Calculations on n-type conduction in anticotunnite Na2S with r2SCAN + SOC yield a peak relaxation-time-normalized power factor at 600 K of 6.0 ×10¹⁰ W/(m K² s) and a peak relaxation-time-normalized power factor at 900 K of 11 ×10¹⁰ W/(m K² s). Calculations on n-type conduction in orthorhombic PtGeS [No. 29] with r2SCAN + SOC (remark: The undoped crystal's own electrons and holes change the coefficient by 10 μV/K or more up to 10¹⁸ per cm³ at 900 K, and the second set's often at heavier doping and lower temperature too. Those values hang on the gap, and on giving electrons and holes the same relaxation time. r2SCAN usually makes a gap too narrow. HSE06 gives these bands a gap of 1.39 eV) yield a maximum power factor divided by relaxation time at 600 K with a Seebeck coefficient magnitude of at least 100 μV/K of 27 ×10¹⁰ W/(m K² s). With HSE06 + SOC, we obtain for n-type conduction in orthorhombic Li3IrH6 [No. 62] a peak relaxation-time-normalized power factor at 300 K of 6.5 ×10¹⁰ W/(m K² s), a peak relaxation-time-normalized power factor at 600 K of 18 ×10¹⁰ W/(m K² s) and a peak relaxation-time-normalized power factor at 900 K of 31 ×10¹⁰ W/(m K² s). Calculations on n-type conduction in triclinic BaAg2GeSeS3 [No. 1] with HSE06 + SOC yield a peak relaxation-time-normalized power factor at 300 K of 4.3 ×10¹⁰ W/(m K² s), a peak relaxation-time-normalized power factor at 600 K of 13 ×10¹⁰ W/(m K² s) and a peak relaxation-time-normalized power factor at 900 K of 24 ×10¹⁰ W/(m K² s). With HSE06 + SOC, we obtain for electrons in MgHg2Cd2Te5 [I-4m2] a peak relaxation-time-normalized power factor at 300 K of 1.1 ×10¹⁰ W/(m K² s), a peak relaxation-time-normalized power factor at 600 K of 2.9 ×10¹⁰ W/(m K² s) and a peak relaxation-time-normalized power factor at 900 K of 5.1 ×10¹⁰ W/(m K² s). With r2SCAN + SOC, we obtain for p-type transport in CsCl-type CsAu [No. 221] a peak relaxation-time-normalized power factor at 300 K of 1.8 ×10¹⁰ W/(m K² s), a peak relaxation-time-normalized power factor at 600 K of 4.6 ×10¹⁰ W/(m K² s) and a peak relaxation-time-normalized power factor at 900 K of 8.0 ×10¹⁰ W/(m K² s). Calculations on p-type transport in monoclinic ZnC4N2H4I2 [No. 11] with HSE06 + SOC yield a peak relaxation-time-normalized power factor at 300 K of 10 ×10¹⁰ W/(m K² s), a peak relaxation-time-normalized power factor at 600 K of 13 ×10¹⁰ W/(m K² s) and a peak relaxation-time-normalized power factor at 900 K of 12 ×10¹⁰ W/(m K² s). Calculations on p-type transport in orthorhombic Sc3VO7 [No. 20] with HSE06 + SOC yield a maximum power factor divided by relaxation time at 300 K with a Seebeck coefficient magnitude of at least 100 μV/K of 10 ×10¹⁰ W/(m K² s). With r2SCAN + SOC, we obtain for electrons in Ba2SrWO6 [C2/m] a peak relaxation-time-normalized power factor at 300 K of 12 ×10¹⁰ W/(m K² s), a peak relaxation-time-normalized power factor at 600 K of 33 ×10¹⁰ W/(m K² s) and a peak relaxation-time-normalized power factor at 900 K of 45 ×10¹⁰ W/(m K² s). Calculations on p-type transport in tetragonal MgZn2F6 [No. 136] with HSE06 + SOC yield a peak relaxation-time-normalized power factor at 300 K of 29 ×10¹⁰ W/(m K² s), a peak relaxation-time-normalized power factor at 600 K of 43 ×10¹⁰ W/(m K² s) and a peak relaxation-time-normalized power factor at 900 K of 47 ×10¹⁰ W/(m K² s). Calculations on p-type transport in orthorhombic MgZnSe2 [No. 33] with r2SCAN + SOC yield a peak relaxation-time-normalized power factor at 300 K of 7.1 ×10¹⁰ W/(m K² s), a peak relaxation-time-normalized power factor at 600 K of 19 ×10¹⁰ W/(m K² s) and a peak relaxation-time-normalized power factor at 900 K of 33 ×10¹⁰ W/(m K² s). Calculations on n-type conduction in orthorhombic Ca2TiO4 [No. 62] with HSE06 + SOC yield a peak relaxation-time-normalized power factor at 300 K of 3.7 ×10¹⁰ W/(m K² s), a peak relaxation-time-normalized power factor at 600 K of 9.6 ×10¹⁰ W/(m K² s) and a peak relaxation-time-normalized power factor at 900 K of 15 ×10¹⁰ W/(m K² s). With HSE06 + SOC, we obtain for p-type transport in orthorhombic CaCuScSeS2 [No. 63] a maximum power factor divided by relaxation time at 300 K with a Seebeck coefficient magnitude of at least 100 μV/K of 8.7 ×10¹⁰ W/(m K² s). Calculations on n-type conduction in monoclinic SnGe2F8 [No. 12] with HSE06 + SOC yield a peak relaxation-time-normalized power factor at 300 K of 18 ×10¹⁰ W/(m K² s), a peak relaxation-time-normalized power factor at 600 K of 35 ×10¹⁰ W/(m K² s) and a peak relaxation-time-normalized power factor at 900 K of 51 ×10¹⁰ W/(m K² s). Calculations on p-type transport in trigonal Tl3V5O14 [No. 157] with r2SCAN + SOC yield a peak relaxation-time-normalized power factor at 300 K of 17 ×10¹⁰ W/(m K² s), a peak relaxation-time-normalized power factor at 600 K of 24 ×10¹⁰ W/(m K² s) and a peak relaxation-time-normalized power factor at 900 K of 27 ×10¹⁰ W/(m K² s). With HSE06 + SOC, we obtain for p-type transport in trigonal Nb3TeCl7 [No. 164] (remark: The holes are so heavy that they may hop rather than move in bands, which the calculation assumes) a peak relaxation-time-normalized power factor at 300 K of 4.9 ×10¹⁰ W/(m K² s), a peak relaxation-time-normalized power factor at 600 K of 4.4 ×10¹⁰ W/(m K² s) and a peak relaxation-time-normalized power factor at 900 K of 3.8 ×10¹⁰ W/(m K² s). Calculations on n-type conduction in tetragonal NiSi3P4 [No. 121] with HSE06 + SOC yield a peak relaxation-time-normalized power factor at 300 K of 18 ×10¹⁰ W/(m K² s), a peak relaxation-time-normalized power factor at 600 K of 46 ×10¹⁰ W/(m K² s) and a peak relaxation-time-normalized power factor at 900 K of 85 ×10¹⁰ W/(m K² s). Calculations on p-type transport in monoclinic AgCuIn2Te2Se2 [No. 5] with HSE06 + SOC yield a peak relaxation-time-normalized power factor at 300 K of 5.2 ×10¹⁰ W/(m K² s), a peak relaxation-time-normalized power factor at 600 K of 20 ×10¹⁰ W/(m K² s) and a peak relaxation-time-normalized power factor at 900 K of 38 ×10¹⁰ W/(m K² s). Calculations on p-type transport in tetragonal Cu2MgGeSe4 [No. 121] with r2SCAN + SOC (remark: The undoped crystal's own electrons and holes change the coefficient by 10 μV/K or more up to 10¹⁸ per cm³ at 600 K and up to 10¹⁹ at 900 K, and the second set's often at heavier doping and lower temperature too. Those values, of which some even have their sign reversed, hang on the gap, and on giving electrons and holes the same relaxation time. r2SCAN usually makes a gap too narrow. HSE06 gives these bands a gap of 1.15 eV) yield a peak relaxation-time-normalized power factor at 300 K of 14 ×10¹⁰ W/(m K² s), a peak relaxation-time-normalized power factor at 600 K of 45 ×10¹⁰ W/(m K² s) and a peak relaxation-time-normalized power factor at 900 K of 73 ×10¹⁰ W/(m K² s). With r2SCAN + SOC, we obtain for p-type transport in orthorhombic LiDyO2 [No. 62] (remark: The holes are so heavy that they may hop rather than move in bands, which the calculation assumes) a peak relaxation-time-normalized power factor at 300 K of 21 ×10¹⁰ W/(m K² s), a peak relaxation-time-normalized power factor at 600 K of 30 ×10¹⁰ W/(m K² s) and a peak relaxation-time-normalized power factor at 900 K of 32 ×10¹⁰ W/(m K² s). Calculations on n-type conduction in tetragonal Hf3TiO8 [No. 121] with HSE06 + SOC yield a peak relaxation-time-normalized power factor at 300 K of 9.6 ×10¹⁰ W/(m K² s), a peak relaxation-time-normalized power factor at 600 K of 16 ×10¹⁰ W/(m K² s) and a peak relaxation-time-normalized power factor at 900 K of 18 ×10¹⁰ W/(m K² s). Calculations on p-type transport in orthorhombic Sb2SeS2 [No. 62] with HSE06 + SOC yield a peak relaxation-time-normalized power factor at 300 K of 12 ×10¹⁰ W/(m K² s), a peak relaxation-time-normalized power factor at 600 K of 32 ×10¹⁰ W/(m K² s) and a peak relaxation-time-normalized power factor at 900 K of 53 ×10¹⁰ W/(m K² s). Calculations on holes in TlH2PO3 [Pna21] with HSE06 + SOC yield a peak relaxation-time-normalized power factor at 300 K of 9.4 ×10¹⁰ W/(m K² s), a peak relaxation-time-normalized power factor at 600 K of 19 ×10¹⁰ W/(m K² s) and a peak relaxation-time-normalized power factor at 900 K of 23 ×10¹⁰ W/(m K² s). Calculations on holes in Tl3TaS4 [I-43m] with r2SCAN + SOC yield a peak relaxation-time-normalized power factor at 300 K of 27 ×10¹⁰ W/(m K² s), a peak relaxation-time-normalized power factor at 600 K of 43 ×10¹⁰ W/(m K² s) and a peak relaxation-time-normalized power factor at 900 K of 52 ×10¹⁰ W/(m K² s). Calculations on p-type transport in monoclinic AgInSeS [No. 9] with r2SCAN + SOC (remark: The undoped crystal's own electrons and holes change the coefficient by 10 μV/K or more up to 10¹⁹ per cm³ at 900 K, and the second set's often at heavier doping and lower temperature too. Those values, of which some even have their sign reversed, hang on the gap, and on giving electrons and holes the same relaxation time. r2SCAN usually makes a gap too narrow. HSE06 gives these bands a gap of 1.22 eV) yield a peak relaxation-time-normalized power factor at 300 K of 10 ×10¹⁰ W/(m K² s), a peak relaxation-time-normalized power factor at 600 K of 31 ×10¹⁰ W/(m K² s) and a peak relaxation-time-normalized power factor at 900 K of 49 ×10¹⁰ W/(m K² s). Calculations on n-type conduction in beta-CuI [No. 164] with HSE06 + SOC yield a maximum power factor divided by relaxation time at 600 K with a Seebeck coefficient magnitude of at least 100 μV/K of 5.8 ×10¹⁰ W/(m K² s). With r2SCAN + SOC, we obtain for p-type transport in tuite (Ca3(PO4)2) a peak relaxation-time-normalized power factor at 300 K of 20 ×10¹⁰ W/(m K² s), a peak relaxation-time-normalized power factor at 600 K of 34 ×10¹⁰ W/(m K² s) and a peak relaxation-time-normalized power factor at 900 K of 39 ×10¹⁰ W/(m K² s). With r2SCAN + SOC, we obtain for electrons in NdOCl [P4/nmm] a maximum power factor divided by relaxation time at 300 K with a Seebeck coefficient magnitude of at least 100 μV/K of 3.1 ×10¹⁰ W/(m K² s) and a maximum power factor divided by relaxation time at 600 K with a Seebeck coefficient magnitude of at least 100 μV/K of 8.8 ×10¹⁰ W/(m K² s). With HSE06 + SOC, we obtain for n-type conduction in monoclinic BaSrBi2O6 [No. 4] a peak relaxation-time-normalized power factor at 300 K of 5.7 ×10¹⁰ W/(m K² s), a peak relaxation-time-normalized power factor at 600 K of 20 ×10¹⁰ W/(m K² s) and a peak relaxation-time-normalized power factor at 900 K of 39 ×10¹⁰ W/(m K² s). With r2SCAN + SOC, we obtain for p-type transport in hexagonal WSe2 [No. 187] (remark: The undoped crystal's own electrons and holes change the coefficient by 10 μV/K or more up to 10¹⁸ per cm³ at 900 K, and the second set's often at heavier doping and lower temperature too. Those values hang on the gap, and on giving electrons and holes the same relaxation time. r2SCAN usually makes a gap too narrow. HSE06 gives these bands a gap of 1.42 eV) a maximum power factor divided by relaxation time at 300 K with a Seebeck coefficient magnitude of at least 100 μV/K of 9.5 ×10¹⁰ W/(m K² s). Calculations on n-type conduction in tetragonal AgCd2AlSe4 [No. 121] with r2SCAN + SOC yield a peak relaxation-time-normalized power factor at 300 K of 1.5 ×10¹⁰ W/(m K² s), a peak relaxation-time-normalized power factor at 600 K of 4.0 ×10¹⁰ W/(m K² s) and a peak relaxation-time-normalized power factor at 900 K of 7.2 ×10¹⁰ W/(m K² s). With r2SCAN + SOC, we obtain for p-type transport in trigonal InGeTaO6 [No. 163] a peak relaxation-time-normalized power factor at 300 K of 27 ×10¹⁰ W/(m K² s), a peak relaxation-time-normalized power factor at 600 K of 33 ×10¹⁰ W/(m K² s) and a peak relaxation-time-normalized power factor at 900 K of 33 ×10¹⁰ W/(m K² s).